r2SCAN+rVV10 run on BaSn2Te3 in P-3m1 finished: vibrational entropy (50 K) = 69.0 J/(mol K), vibrational entropy (100 K) = 151.8 J/(mol K), vibrational entropy (200 K) = 249.6 J/(mol K), vibrational entropy (298 K) = 308.4 J/(mol K), vibrational entropy (600 K) = 412.2 J/(mol K), vibrational entropy (1000 K) = 488.4 J/(mol K)
DFT-r2SCAN run on DyPdPb in P-62m, no. 189 finished: vibrational entropy (50 K) = 25.5 J/(mol K), vibrational entropy (100 K) = 63.3 J/(mol K), vibrational entropy (200 K) = 110.7 J/(mol K), vibrational entropy (298 K) = 139.8 J/(mol K), vibrational entropy (600 K) = 191.4 J/(mol K), vibrational entropy (1000 K) = 229.5 J/(mol K)
DFT-r2SCAN run on Sr2RhO4 in I41/acd, no. 142 finished: vibrational entropy (50 K) = 14.0 J/(mol K), vibrational entropy (100 K) = 48.3 J/(mol K), vibrational entropy (200 K) = 116.9 J/(mol K), vibrational entropy (298 K) = 170.8 J/(mol K), vibrational entropy (600 K) = 281.4 J/(mol K), vibrational entropy (1000 K) = 368.2 J/(mol K)
DFT-r2SCAN run on cubic K2SiF6 finished: vibrational entropy (50 K) = 28.8 J/(mol K), vibrational entropy (100 K) = 80.1 J/(mol K), vibrational entropy (200 K) = 163.8 J/(mol K), vibrational entropy (298 K) = 229.5 J/(mol K), vibrational entropy (600 K) = 366.3 J/(mol K), vibrational entropy (1000 K) = 476.1 J/(mol K); vs observed: standard entropy = 226 J/(mol K) (298 K)
DFT-r2SCAN run on Ag2ZnSiO4 in I-4, no. 82 finished: vibrational entropy (50 K) = 37.6 J/(mol K), vibrational entropy (100 K) = 84.8 J/(mol K), vibrational entropy (200 K) = 159.2 J/(mol K), vibrational entropy (298 K) = 215.2 J/(mol K), vibrational entropy (600 K) = 334.4 J/(mol K), vibrational entropy (1000 K) = 430.4 J/(mol K)
DFT-r2SCAN run on Ni3Sn-type Ni3In finished: vibrational entropy (50 K) = 9.6 J/(mol K), vibrational entropy (100 K) = 38.4 J/(mol K), vibrational entropy (200 K) = 90.8 J/(mol K), vibrational entropy (298 K) = 127.2 J/(mol K), vibrational entropy (600 K) = 194.4 J/(mol K), vibrational entropy (1000 K) = 244.8 J/(mol K)
r2SCAN+rVV10 run on C2H12FeN10O6 in P-1, no. 2 finished: vibrational entropy (50 K) = 31 J/(mol K), vibrational entropy (100 K) = 96 J/(mol K), vibrational entropy (200 K) = 232 J/(mol K), vibrational entropy (298 K) = 350 J/(mol K), vibrational entropy (600 K) = 651 J/(mol K), vibrational entropy (1000 K) = 942 J/(mol K)
r2SCAN+rVV10 run on BaSn3S6 in P21/m, no. 11 finished: vibrational entropy (50 K) = 45 J/(mol K), vibrational entropy (100 K) = 123 J/(mol K), vibrational entropy (200 K) = 252 J/(mol K), vibrational entropy (298 K) = 342 J/(mol K), vibrational entropy (600 K) = 510 J/(mol K), vibrational entropy (1000 K) = 636 J/(mol K)
DFT-r2SCAN run on KVO2(SeO4)·3H2O in P21, no. 4 finished: vibrational entropy (50 K) = 31 J/(mol K), vibrational entropy (100 K) = 92 J/(mol K), vibrational entropy (200 K) = 209 J/(mol K), vibrational entropy (298 K) = 304 J/(mol K), vibrational entropy (600 K) = 520 J/(mol K), vibrational entropy (1000 K) = 707 J/(mol K)
DFT-r2SCAN run on SrVSeO6 in P-31c, no. 163 finished: vibrational entropy (50 K) = 11.7 J/(mol K), vibrational entropy (100 K) = 42.3 J/(mol K), vibrational entropy (200 K) = 107.1 J/(mol K), vibrational entropy (298 K) = 165.6 J/(mol K), vibrational entropy (600 K) = 297.9 J/(mol K), vibrational entropy (1000 K) = 405.9 J/(mol K)
DFT-r2SCAN run on NaLa(CO3)2 in Pmc21 finished: vibrational entropy (50 K) = 13 J/(mol K), vibrational entropy (100 K) = 52 J/(mol K), vibrational entropy (200 K) = 129 J/(mol K), vibrational entropy (298 K) = 188 J/(mol K), vibrational entropy (600 K) = 317 J/(mol K), vibrational entropy (1000 K) = 430 J/(mol K)
DFT-r2SCAN run on CaZrO3 in R-3, no. 148 finished: vibrational entropy (50 K) = 4.0 J/(mol K), vibrational entropy (100 K) = 19.5 J/(mol K), vibrational entropy (200 K) = 59.5 J/(mol K), vibrational entropy (298 K) = 95.0 J/(mol K), vibrational entropy (600 K) = 171.0 J/(mol K), vibrational entropy (1000 K) = 232.0 J/(mol K); vs observed: CaZrO3 (orthorhombic, Pnma): standard entropy = 100 J/(mol K)
DFT-r2SCAN run on RbAg(NO3)2 in P21/c finished: vibrational entropy (50 K) = 47 J/(mol K), vibrational entropy (100 K) = 113 J/(mol K), vibrational entropy (200 K) = 205 J/(mol K), vibrational entropy (298 K) = 268 J/(mol K), vibrational entropy (600 K) = 401 J/(mol K), vibrational entropy (1000 K) = 515 J/(mol K)
DFT-r2SCAN run on RbSb(SO4)F2 in Pna21, no. 33 finished: vibrational entropy (50 K) = 40.5 J/(mol K), vibrational entropy (100 K) = 95.4 J/(mol K), vibrational entropy (200 K) = 179.1 J/(mol K), vibrational entropy (298 K) = 240.3 J/(mol K), vibrational entropy (600 K) = 370.8 J/(mol K), vibrational entropy (1000 K) = 477.9 J/(mol K)
DFT-r2SCAN run on SrAg(SeO3)2 in C2/c, no. 15 finished: vibrational entropy (50 K) = 32 J/(mol K), vibrational entropy (100 K) = 89 J/(mol K), vibrational entropy (200 K) = 184 J/(mol K), vibrational entropy (298 K) = 256 J/(mol K), vibrational entropy (600 K) = 408 J/(mol K), vibrational entropy (1000 K) = 530 J/(mol K)
DFT-r2SCAN run on PrRu2P2 in I4/mmm, no. 139 finished: vibrational entropy (50 K) = 17.0 J/(mol K), vibrational entropy (100 K) = 48.5 J/(mol K), vibrational entropy (200 K) = 105.5 J/(mol K), vibrational entropy (298 K) = 147.5 J/(mol K), vibrational entropy (600 K) = 229.5 J/(mol K), vibrational entropy (1000 K) = 292.0 J/(mol K)